r2SCAN+rVV10 predicts that monoclinic P4O3S6 (space group P2_1/m, No. 11) has a cell volume of 545.5 Å³ and a number of formula units Z of 2.

optB88-vdW predicts that RbCuF6 (space group R-3m) has a unit cell volume (hexagonal axes, Z = 3) of 361.2 Å³ and a volume per atom of 15.05 Å³.

PBEsol predicts that NaGaSi (space group P63/mmc) has a cell volume (Z = 2) of 133.8 Å³.

r2SCAN gives Ge4N4SO (space group Cm) a volume of the unit cell of 291.9 Å³ and a number of atoms in the cell of 20.

PBEsol predicts that trigonal Ga6NP4As (space group P3m1, No. 156) has a unit cell volume of 228.1 Å³, a number of formula units Z of 1 and a volume per atom of 19.01 Å³.

optPBE-vdW gives triclinic C12H4F4Cl2O2 (space group P-1, No. 2) a cell volume of 302.4 Å³ and a number of atoms in the cell of 24.

PBEsol predicts that trigonal Zr2Nb2CN (space group P3m1, No. 156) has a unit cell volume of 89.07 Å³ and a number of atoms in the cell of 6.

r2SCAN+rVV10 gives hexagonal V2WSe3S3 (space group P6_3cm, No. 185) a unit cell volume (18 atoms) of 344.2 Å³ and a volume per atom of 19.12 Å³.

r2SCAN gives Eu2BN2Cl (space group R-3m) a unit cell volume (hexagonal axes) of 354.8 Å³ and a number of formula units Z of 3.

r2SCAN0 predicts that monoclinic Rb2Zn3(SeO3)4 (space group P2_1/c, No. 14) has a unit cell volume (Z = 4) of 1467 Å³.

r2SCAN gives tetragonal W4ReSi3 (space group I4/mcm, No. 140) a conventional cell volume of 452.2 Å³ and a number of atoms in the cell of 32.

r2SCAN+D3(BJ)-ATM gives orthorhombic AuAgCu (space group Imm2, No. 44) a unit cell volume of 92.19 Å³ and a number of atoms in the cell of 6.